First-principles data

orthorhombic PdCo2PtGe2 (palladium cobalt platinum germanide) [No. 38], at 4.5 GPa by PBEsol+DMFT => Sommerfeld parameter γ 28.368 mJ/(mol K²)
triclinic Cu2HgI5 (copper mercury iodide) [No. 1] by r2SCAN+U+rVV10 => energy above the convex hull 85 meV atom⁻¹, electronic density of states at the Fermi level N(EF) 0.26 per eV per atom, band value of the electronic specific heat coefficient 4.88 mJ/(mol K²), calculated density 5.85 g/cm^3, heat of formation with spin-orbit effects included -0.234 eV atom⁻¹
ZrTiPd2Cu2Al2 [P-4m2] by r2SCAN => energy above the convex hull 13 meV atom⁻¹, cohesion energy 4.78 eV atom⁻¹, electronic density of states at the Fermi level N(EF) 0.43 per eV per atom, band value of the electronic specific heat coefficient 8.08 mJ/(mol K²), calculated density 7.36 g/cm^3
rhombohedral Sc8C4N [No. 166] by r2SCAN => energy above the convex hull 36 meV atom⁻¹, cohesion energy 6.00 eV atom⁻¹, electronic density of states at the Fermi level N(EF) 0.21 per eV per atom, band value of the electronic specific heat coefficient 6.4 mJ/(mol K²), calculated density 3.40 g/cm^3
triclinic AgRh2F12 (silver rhodium fluoride) [No. 2] by r2SCAN+rVV10 => isochoric molar heat capacity at 50 K 80 J/(mol K), isochoric molar heat capacity at 100 K 159 J/(mol K), isochoric molar heat capacity at 200 K 256 J/(mol K), isochoric molar heat capacity at 298 K 304 J/(mol K), isochoric molar heat capacity at 600 K 352 J/(mol K), isochoric molar heat capacity at 1000 K 366 J/(mol K)
orthorhombic intermetallic K3Au5In [No. 74] by r2SCAN => energy above the convex hull 0.0 meV atom⁻¹, cohesion energy 2.83 eV atom⁻¹, electronic density of states at the Fermi level N(EF) 0.28 per eV per atom, band value of the electronic specific heat coefficient 5.94 mJ/(mol K²), calculated density 8.65 g/cm^3, heat of formation with spin-orbit effects included -0.372 eV atom⁻¹
cubic CuSnSb (copper tin antimonide) [No. 216] by r2SCAN => energy above the convex hull 134 meV atom⁻¹, cohesion energy 3.11 eV atom⁻¹, electronic density of states at the Fermi level N(EF) 0.17 per eV per atom, band value of the electronic specific heat coefficient 1.20 mJ/(mol K²), calculated density 7.30 g/cm^3, heat of formation with spin-orbit effects included 0.126 eV atom⁻¹
monoclinic Rb2ThPuSe4 (rubidium thorium plutonium selenide) [No. 10] by r2SCAN+rVV10 => energy above the convex hull 24 meV atom⁻¹, cohesion energy 4.64 eV atom⁻¹, electronic density of states at the Fermi level N(EF) 0.33 per eV per atom, band value of the electronic specific heat coefficient 6.32 mJ/(mol K²), calculated density 6.24 g/cm^3, heat of formation with spin-orbit effects included -1.802 eV atom⁻¹
orthorhombic intermetallic CuAg2Ga8 [No. 71] by r2SCAN => energy above the convex hull 99 meV atom⁻¹, cohesion energy 2.87 eV atom⁻¹, electronic density of states at the Fermi level N(EF) 0.30 per eV per atom, band value of the electronic specific heat coefficient 7.7 mJ/(mol K²), calculated density 7.10 g/cm^3
tetragonal intermetallic Sr2MgPt4In3 [No. 115] by r2SCAN => energy above the convex hull 57 meV atom⁻¹, cohesion energy 4.32 eV atom⁻¹, electronic density of states at the Fermi level N(EF) 0.45 per eV per atom, band value of the electronic specific heat coefficient 10.6 mJ/(mol K²), calculated density 9.52 g/cm^3, heat of formation with spin-orbit effects included -0.762 eV atom⁻¹
tetragonal Cu3GaS4 (copper gallium sulfide) [No. 121] by r2SCAN, harmonic, at constant volume => lattice specific heat at 298 K in the harmonic approximation (r2SCAN) 180.0 J/(mol K)
orthorhombic intermetallic SrAgZn2In [No. 44] by r2SCAN => energy above the convex hull 71 meV atom⁻¹, cohesion energy 2.28 eV atom⁻¹, electronic density of states at the Fermi level N(EF) 0.49 per eV per atom, band value of the electronic specific heat coefficient 5.70 mJ/(mol K²), calculated density 6.46 g/cm^3
orthorhombic Ta3Re2B2 (tantalum rhenium boride) [No. 65] by r2SCAN, harmonic => ω_upper/ω_lower of the lowest phonon gap (r2SCAN, 1 for no gap) 2.20, DFT-r2SCAN zero point energy 53.7 meV atom⁻¹, harmonic vibrational entropy at 298 K from r2SCAN 172.2 J/(mol K)
monoclinic Sc2(SeO3)(SeO4)(TeO3) [No. 14] by r2SCAN => isochoric molar heat capacity at 50 K 54 J/(mol K), isochoric molar heat capacity at 100 K 129 J/(mol K), isochoric molar heat capacity at 200 K 225 J/(mol K), isochoric molar heat capacity at 298 K 278 J/(mol K), isochoric molar heat capacity at 600 K 340 J/(mol K), isochoric molar heat capacity at 1000 K 362 J/(mol K)
TaMoN2 [Pmma] by PBEsol+DMFT => Sommerfeld parameter γ 4.052 mJ/(mol K²)
trigonal EuTc2O8 (europium technetium oxide) [No. 164] by r2SCAN+rVV10 => energy above the convex hull 6 meV atom⁻¹, cohesion energy 5.46 eV atom⁻¹, electronic density of states at the Fermi level N(EF) 0.21 per eV per atom, band value of the electronic specific heat coefficient 5.4 mJ/(mol K²), calculated density 4.59 g/cm^3
TaMoVCrC2 [P4mm] by PBEsol+DMFT => Sommerfeld parameter γ 9.102 mJ/(mol K²)
tetragonal ordered Zr2.5Ti0.5Ru2 [No. 123] by r2SCAN => energy above the convex hull 35 meV atom⁻¹, cohesion energy 6.40 eV atom⁻¹, electronic density of states at the Fermi level N(EF) 0.43 per eV per atom, band value of the electronic specific heat coefficient 5.05 mJ/(mol K²), calculated density 8.42 g/cm^3
triclinic RhBi2 by r2SCAN+rVV10 => energy above the convex hull 20 meV atom⁻¹, cohesion energy 3.85 eV atom⁻¹, electronic density of states at the Fermi level N(EF) 0.18 per eV per atom, band value of the electronic specific heat coefficient 1.26 mJ/(mol K²), calculated density 11.34 g/cm^3, heat of formation with spin-orbit effects included -0.149 eV atom⁻¹ [observed: RhBi2 (α, P21/c): density 12.06 g/cm³ (powder, 293 K, annealed at 250 C, immersion in CCl4)]
tetragonal ordered GaSb0.5P0.5 [No. 122] by a learned potential, harmonic, on a structure that the potential relaxed and DFT didn't => first phononic band gap edge ratio from a machine-learned interatomic potential (upper/lower, 1 when there is no gap) 1.4, EZP (ML potential) 36.9 meV atom⁻¹, vibrational entropy at 298 K by a learned potential 63.0 J/(mol K)
Zr6NiSe2 [P-62m] by r2SCAN => energy above the convex hull 14 meV atom⁻¹, cohesion energy 5.68 eV atom⁻¹, electronic density of states at the Fermi level N(EF) 0.49 per eV per atom, band value of the electronic specific heat coefficient 10.53 mJ/(mol K²), calculated density 7.25 g/cm^3
orthorhombic BaSbO(BO3) [No. 62] by r2SCAN => S_vib(50 K) 19.6 J/(mol K), S_vib(100 K) 54.6 J/(mol K), S_vib(200 K) 115.5 J/(mol K), S_vib(298 K) 161.0 J/(mol K), S_vib(600 K) 259.7 J/(mol K), S_vib(1000 K) 342.3 J/(mol K)
Ba3SrAu2 [C2/m] by r2SCAN+rVV10 => energy above the convex hull 30 meV atom⁻¹, cohesion energy 3.21 eV atom⁻¹, electronic density of states at the Fermi level N(EF) 0.87 per eV per atom, band value of the electronic specific heat coefficient 12.30 mJ/(mol K²), calculated density 5.36 g/cm^3, heat of formation with spin-orbit effects included -0.504 eV atom⁻¹
cubic intermetallic UMn [No. 227] by r2SCAN, quasi-harmonic to first order, at constant pressure, with the electrons' part, if any => constant-pressure heat capacity Cp at room temperature computed with the r2SCAN functional 50.2 J/(mol K)
MgHf4Zn [P4/mmm] by r2SCAN => energy above the convex hull 21 meV atom⁻¹, cohesion energy 4.85 eV atom⁻¹, electronic density of states at the Fermi level N(EF) 0.72 per eV per atom, band value of the electronic specific heat coefficient 10.26 mJ/(mol K²), calculated density 10.6 g/cm^3, heat of formation with spin-orbit effects included -0.082 eV atom⁻¹
Hf3SnO8 [P2] by r2SCAN, quasi-harmonic to first order, at constant pressure, with the electrons' part, if any => constant-pressure heat capacity Cp at room temperature computed with the r2SCAN functional 229 J/(mol K)
La5InTe4 [I4/m] by r2SCAN+rVV10 => energy above the convex hull 0.0 meV atom⁻¹, cohesion energy 4.99 eV atom⁻¹, electronic density of states at the Fermi level N(EF) 0.45 per eV per atom, band value of the electronic specific heat coefficient 10.6 mJ/(mol K²), calculated density 6.41 g/cm^3, heat of formation with spin-orbit effects included -1.611 eV atom⁻¹
melt-quenched amorphous Sb60S40 by r2SCAN+rVV10 (remark: a learned potential made the glass) => vibrational entropy (300 K) 4.93 k_B per atom, ZPE 26.9 meV atom⁻¹
tetragonal intermetallic Ni5PdPt4 [No. 123] by r2SCAN => energy above the convex hull 13 meV atom⁻¹, cohesion energy 5.11 eV atom⁻¹, electronic density of states at the Fermi level N(EF) 1.04 per eV per atom, band value of the electronic specific heat coefficient 24.6 mJ/(mol K²), calculated density 14.99 g/cm^3, heat of formation with spin-orbit effects included -0.093 eV atom⁻¹
tetragonal Ag2CuAlSe4 (silver copper aluminum selenide) [No. 82], +3.6% uniaxial strain along [001], other dimensions held by PBEsol+DMFT => Sommerfeld parameter γ 18.600 mJ/(mol K²)
Ca2HfZrN4 [P2/m] by r2SCAN => isochoric molar heat capacity at 50 K 18.4 J/(mol K), isochoric molar heat capacity at 100 K 60.8 J/(mol K), isochoric molar heat capacity at 200 K 125.6 J/(mol K), isochoric molar heat capacity at 298 K 157.6 J/(mol K), isochoric molar heat capacity at 600 K 187.2 J/(mol K), isochoric molar heat capacity at 1000 K 195.2 J/(mol K)
FeCo2Pt [I-4m2] by r2SCAN => energy above the convex hull 71 meV atom⁻¹, cohesion energy 5.09 eV atom⁻¹, electronic density of states at the Fermi level N(EF) 0.70 per eV per atom, band value of the electronic specific heat coefficient 6.56 mJ/(mol K²), calculated density 12.35 g/cm^3, heat of formation with spin-orbit effects included -0.134 eV atom⁻¹